Q: What does r2SCAN with HSE06 band edges give for O on F's site in K2LiGaF6 [Fm-3m] (in the growth that favours it most)?
A: The formation energy at the VBM for charge state +1 is 0.09 eV, the formation energy at the VBM for charge state 0 is 1.79 eV and the formation energy at the VBM for charge state -1 is 6.39 eV.